Simulation summary

[r2SCAN] Mg1 Pt12 Y3 (P4/mmm): 4d orbital population per Y atom (occupied states) = 2.2, centre of gravity of the occupied Y 4d states with respect to the Fermi energy = -3.38 eV, 5d orbital population per Pt atom (occupied states) = 9.0, centre of gravity of the occupied Pt 5d states with respect to the Fermi energy = -3.09 eV
[r2SCAN] In5 Mn2 Zr4 (P2/m): 4d orbital population per Zr atom (occupied states) = 3.2, centre of gravity of the occupied Zr 4d states with respect to the Fermi energy = -1.89 eV, 3d orbital population per Mn atom (occupied states) = 5.6, centre of gravity of the occupied Mn 3d states with respect to the Fermi energy = -2.65 eV, 5s orbital population per In atom (occupied states) = 1.1, centre of gravity of the occupied In 5s states with respect to the Fermi energy = -5.92 eV
[r2SCAN] Bi1 O3 Pt1 (P21/m): 2p orbital population per O atom (occupied states) = 4.9, occupied O 2p band centre relative to the VBM = -4.34 eV
[r2SCAN] Ge1 In1 V6 (Pm-3): 3d orbital population per V atom (occupied states) = 3.9, centre of gravity of the occupied V 3d states with respect to the Fermi energy = -1.49 eV, 5s orbital population per In atom (occupied states) = 1.2, centre of gravity of the occupied In 5s states with respect to the Fermi energy = -6.85 eV, 5p orbital population per In atom (occupied states) = 2.8, centre of gravity of the occupied In 5p states with respect to the Fermi energy = -2.78 eV
[r2SCAN+rVV10] F1 Hg1 K1 (P4/nmm): 3p orbital population per K atom (occupied states) = 6.0, occupied K 3p band centre relative to the VBM = -11.94 eV, 5d orbital population per Hg atom (occupied states) = 10, occupied Hg 5d band centre relative to the VBM = -5.73 eV, 2p orbital population per F atom (occupied states) = 5.8, occupied F 2p band centre relative to the VBM = -2.58 eV
[r2SCAN] Ag2 Au8 Zn1 (C2/m): 4d orbital population per Ag atom (occupied states) = 9.9, centre of gravity of the occupied Ag 4d states with respect to the Fermi energy = -4.58 eV, 5d orbital population per Au atom (occupied states) = 9.8, centre of gravity of the occupied Au 5d states with respect to the Fermi energy = -4.42 eV, 3d orbital population per Zn atom (occupied states) = 10, centre of gravity of the occupied Zn 3d states with respect to the Fermi energy = -7.76 eV
[r2SCAN+U] Br6 In1 Li1 U1 (P-31c): 5s orbital population per In atom (occupied states) = 1.9, occupied In 5s band centre relative to the VBM = -2.46 eV, 5p orbital population per In atom (occupied states) = 0.7, 6d orbital population per U atom (occupied states) = 2.2, 5f orbital population per U atom (occupied states) = 2.8, occupied U 5f band centre relative to the VBM = -1.34 eV
[r2SCAN+rVV10] Ba1 Cl6 Na1 Y1 (P-31c): 5p orbital population per Ba atom (occupied states) = 6.0, occupied Ba 5p band centre relative to the VBM = -10.31 eV, 4d orbital population per Y atom (occupied states) = 1.6, 3p orbital population per Cl atom (occupied states) = 5.6, occupied Cl 3p band centre relative to the VBM = -0.91 eV
[r2SCAN] Ir3 Rh2 V3 (Immm): 3d orbital population per V atom (occupied states) = 3.8, centre of gravity of the occupied V 3d states with respect to the Fermi energy = -2.30 eV, 4d orbital population per Rh atom (occupied states) = 8.2, centre of gravity of the occupied Rh 4d states with respect to the Fermi energy = -3.19 eV, 5d orbital population per Ir atom (occupied states) = 7.9, centre of gravity of the occupied Ir 5d states with respect to the Fermi energy = -3.55 eV
[r2SCAN+rVV10] C5H9Cl4FeN2 (P21): 2p orbital population per C atom (occupied states) = 2.9, occupied C 2p band centre relative to the VBM = -4.79 eV, 3p orbital population per Cl atom (occupied states) = 5.5, occupied Cl 3p band centre relative to the VBM = -1.57 eV
[r2SCAN] La2 Pd1 Sn8 (P4/mmm): 5d orbital population per La atom (occupied states) = 2.3, centre of gravity of the occupied La 5d states with respect to the Fermi energy = -3.12 eV, 4f orbital population per La atom (occupied states) = 0.2, centre of gravity of the occupied La 4f states with respect to the Fermi energy = -1.29 eV, 4d orbital population per Pd atom (occupied states) = 9.3, centre of gravity of the occupied Pd 4d states with respect to the Fermi energy = -3.91 eV
[r2SCAN] SrNi2Zn2 (Fddd): 3d orbital population per Ni atom (occupied states) = 9.1, centre of gravity of the occupied Ni 3d states with respect to the Fermi energy = -1.59 eV, 3d orbital population per Zn atom (occupied states) = 10, centre of gravity of the occupied Zn 3d states with respect to the Fermi energy = -7.22 eV
[r2SCAN] Cr1 Se8 Ti4 (C2/m): 3d orbital population per Cr atom (occupied states) = 4.8, centre of gravity of the occupied Cr 3d states with respect to the Fermi energy = -2.35 eV, 3d orbital population per Ti atom (occupied states) = 2.7, centre of gravity of the occupied Ti 3d states with respect to the Fermi energy = -2.92 eV, 4p orbital population per Se atom (occupied states) = 4.6, centre of gravity of the occupied Se 4p states with respect to the Fermi energy = -3.56 eV
[r2SCAN+rVV10] Cs2HgPtCl6 (I4/mmm): 5p orbital population per Cs atom (occupied states) = 6.0, occupied Cs 5p band centre relative to the VBM = -7.34 eV, 5d orbital population per Hg atom (occupied states) = 9.9, occupied Hg 5d band centre relative to the VBM = -6.65 eV, 5d orbital population per Pt atom (occupied states) = 8.6, occupied Pt 5d band centre relative to the VBM = -1.74 eV
[r2SCAN] Nb12Sn3Sb (Pmmm): 4d orbital population per Nb atom (occupied states) = 4.3, centre of gravity of the occupied Nb 4d states with respect to the Fermi energy = -1.75 eV, 5s orbital population per Sn atom (occupied states) = 1.2, centre of gravity of the occupied Sn 5s states with respect to the Fermi energy = -8.28 eV, 5p orbital population per Sn atom (occupied states) = 2.8, centre of gravity of the occupied Sn 5p states with respect to the Fermi energy = -3.10 eV
[r2SCAN] Ge1 Pd3 Pt4 (I4/mmm): 4d orbital population per Pd atom (occupied states) = 9.2, centre of gravity of the occupied Pd 4d states with respect to the Fermi energy = -2.85 eV, 5d orbital population per Pt atom (occupied states) = 9.0, centre of gravity of the occupied Pt 5d states with respect to the Fermi energy = -3.26 eV, 4s orbital population per Ge atom (occupied states) = 1.5, centre of gravity of the occupied Ge 4s states with respect to the Fermi energy = -9.29 eV
[r2SCAN+rVV10] Cl2 H2 Mg1 (C2/m): 1s orbital population per H atom (occupied states) = 1.0, occupied H 1s band centre relative to the VBM = -2.33 eV, 3p orbital population per Cl atom (occupied states) = 5.7, occupied Cl 3p band centre relative to the VBM = -1.17 eV
[r2SCAN] Mg2Cu2SbAs (Pm): 3d orbital population per Cu atom (occupied states) = 9.8, centre of gravity of the occupied Cu 3d states with respect to the Fermi energy = -4.07 eV, 5s orbital population per Sb atom (occupied states) = 1.7, centre of gravity of the occupied Sb 5s states with respect to the Fermi energy = -10.37 eV, 5p orbital population per Sb atom (occupied states) = 4.5, centre of gravity of the occupied Sb 5p states with respect to the Fermi energy = -3.79 eV
[r2SCAN] Sr2SnGe (P21/m): 4p orbital population per Ge atom (occupied states) = 3.6, centre of gravity of the occupied Ge 4p states with respect to the Fermi energy = -2.23 eV
[r2SCAN] Ag1 Ba1 F5 (P-1): 4d orbital population per Ag atom (occupied states) = 8.9, occupied Ag 4d band centre relative to the VBM = -3.42 eV, 5p orbital population per Ba atom (occupied states) = 5.9, occupied Ba 5p band centre relative to the VBM = -9.22 eV, 2p orbital population per F atom (occupied states) = 5.6, occupied F 2p band centre relative to the VBM = -2.27 eV
[r2SCAN] Co6 Nb3 Ta4 (R-3m): 5d orbital population per Ta atom (occupied states) = 4.0, centre of gravity of the occupied Ta 5d states with respect to the Fermi energy = -2.39 eV, 4d orbital population per Nb atom (occupied states) = 4.4, centre of gravity of the occupied Nb 4d states with respect to the Fermi energy = -2.57 eV, 3d orbital population per Co atom (occupied states) = 7.8, centre of gravity of the occupied Co 3d states with respect to the Fermi energy = -2.22 eV
[r2SCAN] NdPd3S4 (Pm-3n): 5d orbital population per Nd atom (occupied states) = 1.8, 4d orbital population per Pd atom (occupied states) = 9.0, centre of gravity of the occupied Pd 4d states with respect to the Fermi energy = -3.20 eV, 3p orbital population per S atom (occupied states) = 4.5, centre of gravity of the occupied S 3p states with respect to the Fermi energy = -4.29 eV
[r2SCAN+U] Np1 O4 Pu1 (R-3m): 5f orbital population per Pu atom (occupied states) = 4.8, occupied Pu 5f band centre relative to the VBM = -1.88 eV, 2p orbital population per O atom (occupied states) = 4.7, occupied O 2p band centre relative to the VBM = -3.36 eV
[r2SCAN] O8 Ta1 Ti2 Y1 (C2/m): 4d orbital population per Y atom (occupied states) = 1.1, occupied Y 4d band centre relative to the VBM = -3.28 eV, 3d orbital population per Ti atom (occupied states) = 1.9, occupied Ti 3d band centre relative to the VBM = -3.31 eV, 5d orbital population per Ta atom (occupied states) = 2.3, occupied Ta 5d band centre relative to the VBM = -4.02 eV
[r2SCAN+rVV10] Cs1 K1 Sb1 Tl1 (Amm2): 5p orbital population per Cs atom (occupied states) = 5.9, occupied Cs 5p band centre relative to the VBM = -9.82 eV, 3p orbital population per K atom (occupied states) = 6.0, occupied K 3p band centre relative to the VBM = -14.88 eV, 6s orbital population per Tl atom (occupied states) = 1.7, occupied Tl 6s band centre relative to the VBM = -5.93 eV
[r2SCAN] Pt1 Se1 Sn1 (Pca21): 5d orbital population per Pt atom (occupied states) = 8.8, occupied Pt 5d band centre relative to the VBM = -3.39 eV, 5s orbital population per Sn atom (occupied states) = 1.5, occupied Sn 5s band centre relative to the VBM = -7.18 eV, 5p orbital population per Sn atom (occupied states) = 2.3, occupied Sn 5p band centre relative to the VBM = -3.37 eV
[r2SCAN] barium cerium(IV) phosphate (BaCe(PO4)2) (C2): 3p orbital population per P atom (occupied states) = 1.0, occupied P 3p band centre relative to the VBM = -4.59 eV, 2p orbital population per O atom (occupied states) = 4.9, occupied O 2p band centre relative to the VBM = -2.31 eV
[r2SCAN] VRh4Pt2 (C2/m): 3d orbital population per V atom (occupied states) = 3.7, centre of gravity of the occupied V 3d states with respect to the Fermi energy = -2.39 eV, 4d orbital population per Rh atom (occupied states) = 8.2, centre of gravity of the occupied Rh 4d states with respect to the Fermi energy = -2.95 eV, 5d orbital population per Pt atom (occupied states) = 8.8, centre of gravity of the occupied Pt 5d states with respect to the Fermi energy = -4.15 eV
[r2SCAN+rVV10] K2AuTaS4 (Fddd): 3p orbital population per K atom (occupied states) = 6.0, occupied K 3p band centre relative to the VBM = -13.46 eV, 5d orbital population per Au atom (occupied states) = 9.5, occupied Au 5d band centre relative to the VBM = -3.49 eV, 5d orbital population per Ta atom (occupied states) = 3.8, 3p orbital population per S atom (occupied states) = 4.7
[r2SCAN+rVV10] C15H15NO5 (P-1): 2p orbital population per C atom (occupied states) = 2.7, occupied C 2p band centre relative to the VBM = -5.16 eV, 1s orbital population per H atom (occupied states) = 0.6, occupied H 1s band centre relative to the VBM = -6.15 eV, 2p orbital population per O atom (occupied states) = 4.7, occupied O 2p band centre relative to the VBM = -3.85 eV
[r2SCAN+rVV10] Ge1 La1 S4 Tl1 (P21/m): 6s orbital population per Tl atom (occupied states) = 1.9, occupied Tl 6s band centre relative to the VBM = -3.68 eV, 6p orbital population per Tl atom (occupied states) = 0.8, 5d orbital population per La atom (occupied states) = 1.7, 4f orbital population per La atom (occupied states) = 0.2, occupied La 4f band centre relative to the VBM = -1.27 eV
[r2SCAN+rVV10] Cl1 S2 Tl1 Zr1 (P21/m): 3p orbital population per Cl atom (occupied states) = 5.4, occupied Cl 3p band centre relative to the VBM = -2.82 eV